| Formula | Symmetry | System | Functional | Remark | Result |
|---|---|---|---|---|---|
| FeMnNb6 | I4/mmm | - | r2SCAN | - | B_0 142 GPa |
| Ba2Ge2In3 | C2/m | - | r2SCAN | - | B_0 34 GPa |
| niobium oxynitride (NbON) | P1 | - | r2SCAN | - | ΔE(VB1–VB2) 0.09 eV |
| ZrTiSi | I4/mmm | - | r2SCAN | - | formation energy from the elements -0.83 eV per atom |
| ClCuTe2 | P2_1/c | - | r2SCAN+rVV10 | - | B_0 23 GPa |
| Ti3Ir2Ga3 | P-62m | - | BEEF-vdW | - | density of electronic states g(E) within roughly 0.4 eV on either side of the Fermi level 0.559 states/eV per atom |
| ordered GaSb0.5P0.5 | I-42d | Sb-on-P antisite defect, in the growth that favours it most | r2SCAN with HSE06 band edges | - | formation energy with the Fermi level at midgap 0.21 eV |
| Co2KS2 | I4/mmm | - | r2SCAN | - | magnitude of the Co quadrupole coupling constant 15.7 MHz; max. NQR freq. (Co) 3.37 MHz; V_zz(S) -1.29 ×10²¹ V/m²; S-site field-gradient asymmetry parameter 0.00; magnitude of the S quadrupole coupling constant 2.16 MHz; max. NQR freq. (S) 1.08 MHz |
| Ir3RhTa2Ti2 | Fmmm | on the lattice of Ta2Mn2Ir3Rh | HSE06 | - | calculated VBM–CBM gap 0.00 eV |
| SrCa7Mn7TiO24 | R3m | - | HSE06 | - | maximum absolute local magnetic moment on Mn (atomic-sphere integration) 2.50 μB |
| K4CaSi3O9 | Ama2 | - | r2SCAN | - | electron DOS effective mass 0.49 m_e; effective density of states in the conduction band at 300 K 8.5e+18 cm⁻³; energy separation between the two lowest conduction bands 1.16 eV; m_h* 23 m_e; hole DOS effective mass 16 m_e; effective density of states at the valence band edge at 300 K 1.6e+21 cm⁻³ |
| wurtzite InP | P63mc | - | HSE06 with spin–orbit coupling | - | undoped thermopower at 900 K with ∇T along a -581 uV/K; Seebeck coefficient along c at zero doping and T = 900 K -669 uV/K |
| Ca3CuRh2 | P4/mmm | - | r2SCAN | - | L* value 84; a* coordinate in CIELAB color space 0.00; CIELAB b* 7; CIELAB chroma 7 |
| GeS/Bi2Te2Se van der Waals heterostructure | - | - | r2SCAN+rVV10 with HSE06 band edges | this method failed a lab check: barrier for holes | ΔE_v (Bi2Te2Se relative to GeS) -0.139 eV |
| AlCu2Y4Zn | R-3m | - | r2SCAN | - | B_0 69 GPa |
| La7FeBr12 | R-3 | - | HSE06 | - | calculated VBM–CBM gap 0.62 eV |